First-principles data

We ran SevenNet-l3i5+D3(BJ) (machine-learned potential) on Al2GaB3N6 in Cm and found that its conventional cell volume (24 atoms) is 211.0 Å³.
We ran MACE-MPA-0+D3(BJ) (machine-learned potential) on Sr2GaSbO6 in I4/m and found that its conventional cell volume is 248.9 Å³ and its number of formula units Z is 2.
We ran r²SCAN+U on CoNiCs3O5 in P1 and found that its conventional cell volume is 460.0 Å³ and its number of atoms in the cell is 20.
When In2SrP2 in P63/mmc is calculated with r²SCAN+rVV10, the conventional cell volume (10 atoms) is 260.8 Å³.
When Au2MgBa in R-3m is calculated with HSE12s, the conventional cell volume (hexagonal axes) is 330.5 Å³ and the number of atoms in the cell is 12.
When ScZrGe in P4/nmm is calculated with r²SCAN, the conventional cell volume (Z = 2) is 125.1 Å³ and the volume per atom is 20.85 Å³.
When PtTi2 in I4/mmm is calculated with PET-OMat-S (machine-learned potential), the conventional cell volume (Z = 2) is 96.26 Å³.
When Be2ZnSe3 in Cc is calculated with r²SCAN+rVV10, the conventional cell volume is 450.2 Å³ and the number of formula units Z is 4.
When GeSe in Ibam is calculated with rev-vdW-DF2, the conventional cell volume is 389.8 Å³ and the number of atoms in the cell is 16.
We ran PET-OMAD-S (machine-learned potential) on Sn2Pd in Fm-3m and found that its conventional cell volume (Z = 4) is 267.5 Å³.
When Sb in P63/mmc is calculated with PBEsol, the conventional cell volume is 51.95 Å³, the number of atoms in the cell is 2 and the volume per atom is 25.97 Å³.
We ran r²SCAN on Sc15Hf7Al13C28 in R3 and found that its conventional cell volume (hexagonal axes) is 2328 Å³ and its number of formula units Z is 3.
When FeBa2O4 in C2/m is calculated with r²SCAN, the conventional cell volume is 451.4 Å³ and the number of atoms in the cell is 28.
When NiCoIrNb in Pmmm is calculated with SevenNet-l3i5 (machine-learned potential), the conventional cell volume (Z = 1) is 53.41 Å³.
When InAl3Ga4Mn4 in Imm2 is calculated with MACE-MPA-0 (machine-learned potential), the conventional cell volume is 409.8 Å³ and the number of atoms in the cell is 24.
We ran PBEsol on ZrGeSiN4 in Pm and found that its conventional cell volume is 178.6 Å³ and its number of formula units Z is 2.
We ran r²SCAN on Heusler AlHfPd2 and found that its conventional cell volume is 260.5 Å³ and its number of formula units Z is 4.
We ran RPBE on Co3Lu in R-3m and found that its conventional cell volume (hexagonal axes, 36 atoms) is 523.1 Å³.
When W2GeSiO8 in Pmmm is calculated with PBE, the conventional cell volume (12 atoms) is 124.2 Å³.
We ran r²SCAN+U on SrFeNpO5 in C2/c and found that its conventional cell volume is 486.4 Å³, its number of formula units Z is 4 and its volume per atom is 15.20 Å³.
When Ni3Mn4Sb4 in P-43m is calculated with PBE, the conventional cell volume is 200.3 Å³ and the number of atoms in the cell is 11.
When GeSb4Se7 in P-3m1 is calculated with r²SCAN+D4, the conventional cell volume (12 atoms) is 317.8 Å³.
We ran r²SCAN+rVV10 on Cu2S3 in C2 and found that its conventional cell volume is 158.8 Å³, its number of atoms in the cell is 10 and its volume per atom is 15.88 Å³.
When BiTl2P2S7 in C2/c is calculated with r²SCANh, the conventional cell volume is 2558 Å³ and the number of formula units Z is 8.
When CoLaSi in P4/nmm is calculated with rev-vdW-DF2, the conventional cell volume is 116.7 Å³ and the number of formula units Z is 2.
When Al6TiHf in P4/mmm is calculated with r²SCAN, the conventional cell volume (8 atoms) is 130.8 Å³.
When CuBiTe in C2/c is calculated with PBEsol, the conventional cell volume (Z = 8) is 584.3 Å³ and the volume per atom is 24.35 Å³.
We ran GFN1-xTB (tight binding) on Ge7Si in P3m1 and found that its conventional cell volume (8 atoms) is 192.2 Å³.
When AgBF4 in Cmcm is calculated with PBEsol+U, the conventional cell volume is 316.8 Å³, the number of atoms in the cell is 24 and the volume per atom is 13.20 Å³.
We ran MACE-MPA-0 (machine-learned potential) on SnSi7 in P3m1 and found that its conventional cell volume is 177.7 Å³ and its number of formula units Z is 1.
We ran PBEsol on HfPtAgCu in I-4m2 and found that its conventional cell volume (8 atoms) is 125.6 Å³.
When SnHgRb2Te4 in I-42m is calculated with LDA, the conventional cell volume (Z = 2) is 529.9 Å³.